r2SCAN+rVV10 gives Br6Li2Pa (P-31m) a unit cell volume (9 atoms) of 258.3 Å³. r2SCAN predicts that Al3GeRe2 (P4mm) has a unit cell volume of 85.68 Å³ and a number of formula units Z of 1. MACE-MPA-0+D3(BJ) (machine-learned potential) predicts that K2Pt (Fm-3m) has a conventional cell volume (12 atoms) of 430.1 Å³. LDA gives CdHg3S3Se (R3m) a unit cell volume (hexagonal axes) of 603.9 Å³, a number of formula units Z of 3 and a volume per atom of 25.16 Å³. SevenNet-0 (machine-learned potential) predicts that Br2Pb (P4_2/mnm) has a unit cell volume of 240.4 Å³ and a number of formula units Z of 2. r2SCAN gives BaCl4Eu3H4 (I4mm) a volume of the unit cell of 476.7 Å³ and a number of formula units Z of 2. PET-MAD-S 1.6 (machine-learned potential) gives InGaP2 (R-3m) a volume of the conventional unit cell (hexagonal axes) of 224.3 Å³ and a number of atoms in the cell of 12. r2SCAN gives CaLa3Sn12 (P4/mmm) a unit-cell volume of 438.1 Å³ and a number of formula units Z of 1. r2SCAN+rVV10 predicts that Sc2Mg3 (I4/mmm) has a cell volume V of 230.3 Å³ and a number of formula units Z of 2. PBEsol gives Cd2HgO3 (R-3m) a conventional cell volume (hexagonal axes, Z = 3) of 268.8 Å³. MACE-MPA-0 (machine-learned potential) gives BiKO6Ti2 (Pmm2) a unit cell volume (10 atoms) of 141.1 Å³. HSE06 gives K2O5Ti2 (C2/m) a unit cell volume (Z = 2) of 281.7 Å³.